Calculations on rhombohedral Cs2O(10-14) on top of cubic Si(100), lattice match 2 with r2SCAN+rVV10 with HSE06 band edges yield a valence offset (film less substrate) of -0.108 eV and a conduction offset (film less substrate) of 1.04 eV.

Calculations on tetragonal Hf2Ni2Rh4C (space group #139) with DFT-r2SCAN yield an electrons per atom (filled shells, Hf 5d) of 2.8, a band centre from the Fermi level (filled shells, Hf 5d) of -3.72 eV, an electrons per atom (filled shells, Ni 3d) of 8.8, a band centre from the Fermi level (filled shells, Ni 3d) of -2.39 eV, an electrons per atom (filled shells, Rh 4d) of 8.2 and a band centre from the Fermi level (filled shells, Rh 4d) of -3.49 eV.

Calculations on α-quartz beryllium fluoride (space group #152) with DFT-r2SCAN yield a mean Bader basin volume (Be) of 1.3 Å³ and a mean Bader basin volume (F) of 15.6 Å³.

Calculations on the (01-12) surface of rhombohedral Li3AgZn (space group #160) with DFT-r2SCAN yield a surface energy of 0.7 J/m².

With r2SCAN+rVV10, we obtain for the (0 1 0) surface of triclinic C5H5CoN5O3 (space group #2) (top layer N, then H) an outer atoms move out from slab middle (N) of 0.09 Å.

With r2SCAN+U, we obtain for monoclinic Mn2NbO3(PO4) (space group #8) (T = 300 K) a lattice thermal conductivity within one 100 nm grain (a) of 2.3 W/(m K), a lattice thermal conductivity within one 100 nm grain (b) of 1.8 W/(m K) and a lattice thermal conductivity within one 100 nm grain (c) of 2.1 W/(m K).

With r2SCAN+rVV10, we obtain for monoclinic ordered Ge0.2Si0.8C (space group #4) a density of 3.84 g/cm³, an energy above competing phases of 72 meV/atom and a cohesive energy of 6.37 eV/atom.

With r2SCAN+rVV10, we obtain for amorphous Si54Li30Al16 oxide (remark: a learned potential made the glass) a density of 2.39 g/cm³.

With DFT-r2SCAN, we obtain for cubic boron phosphide a specific heat at 300 K of 0.700 J/(g K).

Calculations on PaHBr6 (space group P-1) with r2SCAN+rVV10 yield an electron density of states mass of 35 m_e, an effective density of conduction states at 300 K of 5.3e+21 per cm³, a distance to the next conduction band of 0.12 eV, a hole mass of 3.5 m_e, a hole density of states mass of 7.8 m_e and an effective density of valence states at 300 K of 5.4e+20 per cm³.

With DFT-r2SCAN, we obtain for orthorhombic Li2Ga2GeS6 (space group #43) a mean Bader charge (Li) of 0.91 e, a mean Bader charge (Ga) of 1.31 e, a mean Bader charge (Ge) of 1.45 e and a mean Bader charge (S) of -0.98 e.

With DFT-r2SCAN, we obtain for hexagonal CeCuCd (space group #189) a net magnetic moment of 0.4 μB per atom.

With DFT-HSE06, we obtain for Mg on Ga's site in GaAl2N3 (space group Cm) (site 2a at 0.33 0 0.66) (remark: further charges may be stable) a transition level above valence band (0/-1) of 0.64 eV and a transition level below conduction band (0/-1) of 4.04 eV.

Calculations on tetragonal ordered BaW0.5Mo0.5O4 (space group #82) with r2SCAN + spin-orbit coupling yield a valence spin splitting of 0.00 meV and a conduction spin splitting of 0.00 meV.

With PBEsol + spin-orbit coupling, we obtain for L10 AgAu (space group #123) a resistivity at 300 K of 3 μΩ cm.

With DFT-r2SCAN, we obtain for monoclinic Cr2VSe4 (space group #12) a bulk modulus of 67 GPa.

With DFT-r2SCAN, we obtain for the (0001) surface of rhombohedral thallium indium disulfide (space group #166) (another termination) (remark: may be polar) a surface energy of 0.6 J/m².

Calculations on rhombohedral Mg3Hg4S5Se2 (space group #160) with PBEsol+D3 yield a mean electron effective mass of 0.07 electron masses.

Calculations on tetragonal Mg5Ni4Ag (space group #123) with DFT-r2SCAN yield a bulk modulus of 89 GPa.

With DFT-PBEsol, we obtain for tetragonal ScTiNi4Al2 (space group #123) a resistivity at 300 K of 26 μΩ cm.

Calculations on monoclinic HgB12H12 (space group #15) with DFT-r2SCAN yield a formation energy of -0.1 eV per atom.

Calculations on spinel CdSc2Se4 with DFT-HSE06 yield a calculated least direct gap of 1.35 eV, a calculated band gap with spin-orbit coupling of 1.20 eV and a calculated least direct gap with spin-orbit coupling of 1.20 eV.

With DFT-r2SCAN, we obtain for LaFe2GeSi (space group I4mm) a mean spins with what they induce (Fe) of 2.61 μB.

Calculations on a neutral Y-on-Ca antisite defect in tetragonal CaYPd5Ge2 (space group #123) (36-atom supercell, referenced to the pure elements) with DFT-PBEsol yield a formation energy of -1.2 eV.

Calculations on orthorhombic CaFeO(AsO4) (space group #19) with r2SCAN+U yield a largest atomic moment of 3.83 μB, a magnetisation of 0.00 T and a lead of parallel spins over the best other order of -82 meV per magnetic atom.

With r2SCAN + spin-orbit coupling, we obtain for conduction electrons in orthorhombic SrPdP2O7 (space group #74) (remark: The undoped crystal's own electrons and holes change the coefficient by 10 μV/K or more up to 10¹⁸ per cm³ at 600 K and up to 10²⁰ at 900 K, and the second set's often at heavier doping and lower temperature too. Those values, of which some even have their sign reversed, hang on the gap, and on giving electrons and holes the same relaxation time. r2SCAN usually makes a gap too narrow. HSE06 gives these bands a gap of 2.55 eV; The electrons are so heavy that they may hop rather than move in bands, which the calculation assumes) a highest power factor over relaxation time (300 K) of 5.8 ×10¹⁰ W/(m K² s), a highest power factor over relaxation time (600 K) of 6.3 ×10¹⁰ W/(m K² s) and a highest power factor over relaxation time (900 K) of 5.8 ×10¹⁰ W/(m K² s).

With DFT-r2SCAN, we obtain for orthorhombic HfMoGe (space group #62) (biaxial ε∥ = +4.5%, (100) plane) a lowest optical phonon at the zone centre (negative if imaginary) of 72.45 cm⁻¹.

With DFT-r2SCAN, we obtain for monoclinic PbGeSi (space group #12) a volume of 27 Å³ per atom.

With DFT-HSE06, we obtain for monoclinic C10H9BrClNO2 (space group #4) a calculated least direct gap of 4.91 eV and a calculated band gap with spin-orbit coupling of 4.91 eV.

Calculations on a neutral missing O atom (next to 1 Ag, 1 Pt and 2 Sc) in orthorhombic ScAgPtO4 (space group #74) (28 atoms/cell) with DFT-HSE06 yield a calculated widest gap near the Fermi level of 2.101 eV and a calculated gap between filled and empty levels of 2.101 eV.

With r2SCAN + spin-orbit coupling, we obtain for Mn3Pd3Au2 (space group Cmmm) a spin magnetisation of 0.47 T.

With DFT-PBEsol, we obtain for Sc2MoS (space group R-3m) a calculated band gap of 0.0 eV.